When VFeIrNi (P-1, #2) is calculated with r²SCAN (remark: doubtful; another spin order may be lower), the total magnetic moment per formula unit is 1.76 μB. We ran HSE06+D3(BJ) on V2Zr2S5Se3 (Pm, #6) (remark: another spin order may be lower) and found that its net magnetic moment is 2.28 μB per formula unit. We ran r2SCAN+rVV10 on RbNaO (P4/nmm) and found that its magnetic moment per formula unit is 0.00 μB. When ZnSc7N8 (Fm-3m, #225) is calculated with r²SCAN (remark: the magnetic order is undecided), the magnetic moment is 0.76 μB per formula unit. We ran HSE on LuHfO2N (P21/m) and found that its total spin moment is 0.00 μB/formula unit. When Zr3AlC (Cmcm) is calculated with GGA-PBEsol, the magnetic moment is 0.00 μB/formula unit. We ran r2SCAN+rVV10 on RhSi3SbAs2 (Cm) and found that its total spin moment is 0.00 μB per formula unit. When Ca2GaSn (Amm2, #38) is calculated with r²SCAN, the total spin moment per formula unit is 0.00 μB. We ran r²SCAN on MgAl2Se2S2 (R-3m, #166) and found that its total magnetic moment is 0.00 μB per formula unit. We ran r2SCAN+rVV10 on GeSeS (I4_1/acd, #142) and found that its total spin moment is 0.00 μB/formula unit. We ran DFT-LDA on Hf2CoNi3Si4 (C222, #21) (remark: another spin order may be lower) and found that its magnetic moment is 0.62 μB/formula unit. We ran GGA-PBEsol on MnAl (P4/mmm) (remark: other calculations of this phase find no net moment) and found that its magnetic moment is 2.26 μB per formula unit. We ran r²SCAN on Y2TaMnSi2 (P-4m2) and found that its total magnetic moment is 3.27 μB per formula unit. We ran r²SCAN on Cs2CrOF4 (Cmcm, #63) (remark: another spin order may be lower) and found that its total magnetic moment per formula unit is 2.0 μB. When CrRh4IrGa2 (P4/mmm, #123) is calculated with r²SCAN, the total magnetic moment per formula unit is 0.00 μB. We ran r²SCAN on Ba2YAgO4 (P4/mmm, #123) and found that its total magnetic moment is 0.00 μB/formula unit. When CoCu2 (P-3m1, #164) is calculated with r²SCAN, the total spin moment is 1.72 μB/formula unit. When CaRuGe (P4/nmm, #129) is calculated with r²SCAN, the magnetic moment is 0.00 μB per formula unit. When ScAu2In (Fm-3m, #225) is calculated with r²SCAN, the magnetic moment per formula unit is 0.00 μB. We ran PW91 on MoReSe4 (P-6m2, #187) and found that its net moment is 0.00 μB/formula unit. When Sr2ZrIrO6 (P21/c) is calculated with r²SCAN, the magnetic moment is 1.0 μB per formula unit. We ran DFT-LDA on RhPd3 (Pmmn, #59) (remark: another spin order may be lower) and found that its magnetic moment per formula unit is 0.90 μB. We ran r²SCAN on tetragonal CsN3 (I4/mcm) and found that its magnetic moment is 0.00 μB/formula unit. When Y3BCl3 (I4132) is calculated with r²SCAN, the net magnetic moment is 0.00 μB per formula unit.